First-principles data

Sb<sub>Te</sub> (site 1 of 2) in Sn<sub>2</sub>SrTe<sub>3</sub> in No. 12 (1 in 15) was studied in DFT-HSE06 (remark: doubtful: the cells may differ in a second way, such as a distortion that only some of them made, so their differences needn't come from the stated change), where its calculated largest spacing between adjacent energy levels near the Fermi level equals 0.999 eV and its calculated E<sub>LUMO</sub> − E<sub>HOMO</sub> equals 0.000 eV.
Within r²SCAN+U, LiWO3 in C2/m is found to have a ⟨q<sub>Bader</sub>⟩(Li) of 0.90 e, a ⟨q<sub>Bader</sub>⟩(W) of 2.77 e and a ⟨q<sub>Bader</sub>⟩(O) of -1.22 e.
As measured, Mg2Ge (Fm-3m) has a bulk modulus of 54.6 GPa (Voigt average from measured stiffnesses). antifluorite Mg2Ge in Fm-3m was studied in DFT-r2SCAN, where its dω_max/dP equals 6.1 cm-1/GPa, its mode Grüneisen parameter γ(ω<sub>max</sub>) equals 1.30, its min. Grüneisen γ (modes ≥ 50 cm-1) equals 1.3 and its B<sub>0</sub> equals 56 GPa.
Within r²SCAN+rVV10, a-Zn<sub>0.74</sub>W<sub>0.2</sub>In<sub>0.06</sub>O<sub>1.43</sub> (remark: a learned potential made the glass) is found to have a mass density of 5.93 g/cm3.
Within r²SCAN+rVV10, Nb<sub>2</sub>PdS<sub>4</sub>Se<sub>2</sub>(2 0 -1) in No. 12 (top layer S, then Se) is found to have a work function Φ of 5.50 eV.
Within DFT-r2SCAN, B<sub>4</sub>Co<sub>2</sub>Cr in No. 71 is found to have an enthalpy of formation of -0.31 eV atom⁻¹.
C<sub>2</sub>Hf<sub>4</sub>NZn in No. 166 was studied in Ziman's formula (on r²SCAN's electron-phonon coupling, with PBEsol's spin-orbit correction), where its phonon-limited (1/ρ)(dρ/dT) at T = 300 K equals 0.418 % per K.
Within DFT (LDA), ordered Ba<sub>0.5</sub>Sr<sub>0.5</sub>HfO<sub>3</sub> in No. 225 (remark: doubtful) is found to have a hole effective mass (harmonic mean over directions) of 1.187 mₑ.
SrCa4Zn in P4/mmm was studied in DFT-r2SCAN, where its shear elastic modulus equals 11.3 GPa, its Young modulus equals 28.4 GPa, its Poisson ratio (ν) equals 0.26, its ρ equals 2.26 g/cm3, its hydrostatic bulk modulus equals 19.6 GPa and its elastic anisotropy (universal index) equals 0.53.
Within r²SCAN+rVV10, F<sub>8</sub>GaZn<sub>2</sub> in No. 2 is found to have a ρ of 4.58 g/cm3.
Within DFT-r2SCAN, Ca<sub>2</sub>O<sub>5</sub>Te in No. 15 is found to have a single-axis rms displacement u<sub>rms</sub> (Ca, 0 K) of 0.047 angstrom, a single-axis rms displacement u<sub>rms</sub> (Te, 0 K) of 0.028 angstrom and a single-axis rms displacement u<sub>rms</sub> (O, 0 K) of 0.057 angstrom.
Within HSE06 + SOC, Ga<sub>4</sub>GeSb<sub>2</sub>Te in No. 121 is found to have an electrical conductivity per relaxation time σ/τ of the undoped material at 600 K of 0.0028 ×10¹⁸ per Ω m s and an electrical conductivity per relaxation time σ/τ of the undoped material at 900 K of 0.062 ×10¹⁸ per Ω m s.
Within r²SCAN+rVV10, Na<sub>4</sub>SSe<sub>4</sub>W in No. 62 is found to have a magnetization M of 0.00 μB per atom.
Within r²SCAN+rVV10, Ag<sub>3</sub>Sb<sub>4</sub>ScSr<sub>2</sub> in No. 115 is found to have a Drude plasma energy ħΩ_p of 4.25 eV, a root mean square (RMS) electron velocity on the Fermi surface of 6.56 ×10⁵ m/s, a λ × ρ<sub>0</sub> of 23.6 ×10⁻¹⁶ Ω m², a smallest principal plasma frequency of 0.74 eV, a maximum plasma energy ħω_p of 5.17 eV and an electrical resistivity times electron mean free path (ρ·λ) for transport along the best axis of 16.2 ×10⁻¹⁶ Ω m².
Zr3RhPd2 in Cmmm was studied in DFT-r2SCAN, where its C<sub>44</sub> equals 17.0 GPa, its C<sub>55</sub> equals 43.7 GPa and its C<sub>66</sub> equals 13.1 GPa.
B<sub>4</sub>Ir<sub>5</sub>Y<sub>2</sub> in No. 69 was studied in DFT-r2SCAN (remark: metallic, and in good metals electrons carry most of the heat), where its ratio of bulk to shear moduli (K/G) equals 1.91, its longitudinal speed of sound equals 5.51 km s⁻¹, its transverse wave speed c<sub>T</sub> equals 3.06 km s⁻¹, its average sound velocity equals 3.40 km s⁻¹, its Debye temperature T<sub>D</sub> equals 423 K and its κ<sub>min</sub> equals 1.1 W/m-K.